{"formula": "PbB4O7", "sg": "Pmn21", "case": "N incorporated on the O sublattice, site 4b at 0.22 0.87 0.32", "xc": "HSE06", "(−1/0) charge transition level above the VBM [eV]": 1.52, "(−1/0) charge transition level below the CBM [eV]": 4.10}
{"formula": "Ga3Al2P2Sb3", "sg": "R3m", "xc": "PBEsol", "average volume per atom [Å3/atom]": 25.1}
{"formula": "Sn2InCoTe", "sg": "P4/mmm", "xc": "HSE06", "calculated Eg (with SOC) [eV]": 0.00}
{"formula": "C6H8N4", "sg": "Pna21", "xc": "r2SCAN", "Eg (r2SCAN, no SOC) [eV]": 1.43}
{"formula": "Co5TiY4", "sg": "P4/mmm", "xc": "r2SCAN", "ρλ figure of merit along the worst transport axis [×10⁻¹⁶ Ω m²]": 21.5, "current spin polarisation P [%]": 23}
{"formula": "AuSc2 (010)", "sg": "Pnma", "xc": "r2SCAN", "surface energy [J m-2]": 1.51}
{"formula": "Ti4C2As", "sg": "Cmcm", "xc": "r2SCAN", "ρλ figure of merit along the worst transport axis [×10⁻¹⁶ Ω m²]": 37.7}
{"formula": "V2GeAs3", "sg": "Cm", "xc": "r2SCAN", "shear elastic modulus [GPa]": 82, "elastic modulus [GPa]": 195}